First-principles data

| crystal | space group | case | theory | remark | result |
|---|---|---|---|---|---|
| MnGdO$_3$ | Pnma | - | HSE06 hybrid DFT | - | maximum magnitude of the atomic-sphere moment μ(Gd) 6.87 μ_B; maximum magnitude of the atomic-sphere moment μ(Mn) 3.33 μ_B |
| CdMgSrH$_6$ | P312 | - | DFT (PBEsol) | doubtful: the cell and its end members may not have kept one structure | energy relative to the composition-weighted average of SrMg$_2$H$_6$ and SrCd$_2$H$_6$ in their P$\bar{3}$1m forms -3.484 meV per atom |
| Pb$_2$Ge$_3$ | R3m | at the lattice parameters of Sn$_2$Ge$_3$ | HSE06 hybrid DFT | - | electronic density of states near the Fermi level (within about 0.2 eV) 0.063 states/eV per atom |
| Ag$_5$Mg$_{12}$Sr$_2$ | R$\bar{3}$m | - | r2SCAN meta-GGA | - | optical dielectric constant (real part, 633 nm) -13; imaginary dielectric function ε$_2$(633 nm) 13 |
| Ti6Ir5Ga | C2/m | - | r2SCAN meta-GGA | - | density of states at the Fermi energy 0.25 per eV per atom |
| Sc$_{10}$Si$_3$Sb$_3$ | P$\bar{6}$2m | - | r2SCAN meta-GGA | - | reflectivity for light of wavelength 450 nm 41 %; reflectivity for light of wavelength 550 nm 45 %; reflectivity for light of wavelength 633 nm 48 %; reflectivity for light of wavelength 650 nm 48 % |
| In$_2$Sr | P6$_3$/mmc | - | r2SCAN meta-GGA | - | ρ 5.90 g/cm³; decomposition energy ΔE$_d$ (compound minus competing phases) -101 meV per atom; E$_{coh}$ per atom 2.82 eV/atom; density of states at the Fermi level 0.11 per eV per atom |
| VInBaF$_6$ | P312 | - | SevenNet-l3i5 (machine-learned potential) | without LO-TO splitting | maximum zone-center phonon frequency (no LO-TO splitting) 443 cm⁻¹ |
| SiNF | Pmn2$_1$ | at T = 600 K | r2SCAN+rVV10 | - | a-axis lattice thermal conductivity of a single 100 nm grain 21 W m⁻¹ K⁻¹; lattice thermal conductivity along the b axis within a single 100 nm grain 1.7 W m⁻¹ K⁻¹; lattice contribution to the thermal conductivity along c within one grain of size 100 nm 16 W m⁻¹ K⁻¹ |
| Al$_4$Ni$_2$ScY | Amm2 | - | r2SCAN meta-GGA | - | unscreened plasma energy of the conduction electrons 3.87 eV; minimum unscreened plasma energy over polarizations 2.86 eV; lowest plasmon frequency 15.05 eV; −ε$_1$/ε$_2$ at 633 nm 0.11; fraction of incident sunlight absorbed by an opaque specimen 44 %; visible light transmittance of a 10 nm film 24 % |
| AmLiCs$_2$Br$_6$ | Fm$\bar{3}$m | - | r2SCAN+rVV10 shifted to the HSE06 gap | - | zero-frequency electronic refractive index 1.78; optical permittivity ε$_{opt}$ 3.16; refractive index at 589 nm 1.83; E$_{onset}$ (direct absorption, α = 1/μm) 2.52 eV; theoretical absorption onset relative to the band gap 0.09 eV; E$_{onset}$ (direct absorption, α = 10/μm) 2.69 eV |
| cubic ZnGa$_2$O$_4$(100) on a cubic Si(100) substrate | - | - | r2SCAN+rVV10 with HSE06 band edges | - | valence band offset of the film with respect to the substrate -3.35 eV; conduction band offset of the film with respect to the substrate -0.0455 eV |